Calculated properties

monoclinic CuP2O6 [C2/c]; r2SCAN+U; largest sphere-integrated spin magnetisation 0.80 Bohr magnetons
LaNiIrO6 [P312]; r2SCAN+U; largest sphere-integrated spin magnetisation 1.04 Bohr magnetons
cubic MoNbRa2O6 [Fm-3m]; r2SCAN+U; largest sphere-integrated spin magnetisation 1.71 Bohr magnetons
NiPd3Se6 [R3]; DFT-r2SCAN; largest sphere-integrated spin magnetisation 0.46 Bohr magnetons
ReSe2Cl12 [Fdd2]; r2SCAN+rVV10; largest sphere-integrated spin magnetisation 1.75 Bohr magnetons; mean spin-splitting energy over the uppermost 1 eV of the occupied bands 0.027 eV; average spin splitting in the lowest 1 eV of unoccupied states 0.020 eV; energy of the lowest competing magnetic order relative to the lowest altermagnetic order -0.2 meV per magnetic atom
Sr3InN [Pm-3m]; r2SCAN+rVV10; largest sphere-integrated spin magnetisation 0.49 Bohr magnetons
rhombohedral CuZnTiP3O12 [R3c]; DFT-r2SCAN; largest sphere-integrated spin magnetisation 1.08 Bohr magnetons; mean spin-splitting energy over the uppermost 1 eV of the occupied bands 0.009 eV; average spin splitting in the lowest 1 eV of unoccupied states 0.004 eV; energy of the lowest competing magnetic order relative to the lowest altermagnetic order 12 meV per magnetic atom
tetragonal Cu2Tl3F7 [I4/mmm]; r2SCAN+U; largest sphere-integrated spin magnetisation 0.79 Bohr magnetons